{"compound": "Ba2CN2Br2", "space_group": "C2/m", "method": "PET-MAD-S 1.6+D3(BJ) (machine-learned potential)", "cell volume [Å³]": 368.6, "number of formula units Z": 2, "volume per atom [Å³]": 26.33}
{"compound": "TlAgPuBr5", "space_group": "C2/c", "method": "r2SCAN+U", "cell volume (Z = 4) [Å³]": 1144}
{"compound": "Nb6RuPd", "space_group": "Pm-3", "method": "r²SCAN", "cell volume (Z = 1) [Å³]": 137.3}
{"compound": "BeInAlS4", "space_group": "I-4", "method": "LDA", "cell volume (Z = 2) [Å³]": 278.5, "volume per atom [Å³]": 19.90}
{"compound": "MgCd(OH)4", "space_group": "P-3m1", "method": "r2SCAN+rVV10", "cell volume (10 atoms) [Å³]": 88.10, "volume per atom [Å³]": 8.810}
{"compound": "PtPdNi2", "space_group": "I-4m2", "method": "EAM (force field)", "cell volume (Z = 2) [Å³]": 102.3}
{"compound": "Ag2PbSiS2Se2", "space_group": "Fmm2", "method": "PBEsol", "cell volume (32 atoms) [Å³]": 768.0}
{"compound": "K2TeSe2", "space_group": "Imm2", "method": "r²SCAN", "cell volume [Å³]": 317.4, "number of formula units Z": 2, "volume per atom [Å³]": 31.74}
{"compound": "MgLa2Cu2", "space_group": "P4/mbm", "method": "r²SCAN", "cell volume [Å³]": 246.2, "number of formula units Z": 2}
{"compound": "ScPtGa4", "space_group": "Cmcm", "method": "r²SCAN", "cell volume [Å³]": 412.8, "number of atoms in the cell": 24}
{"compound": "ZrSSe", "space_group": "C2/m", "method": "GFN1-xTB (tight binding)", "remark": "doubtful: it relaxed to a cell whose proportions differ from the given one's by over 8%", "cell volume (Z = 4) [Å³]": 277.4}
{"compound": "Cu8Pb", "space_group": "I4/mmm", "method": "GFN1-xTB (tight binding)", "cell volume [Å³]": 273.7, "number of formula units Z": 2, "volume per atom [Å³]": 15.20}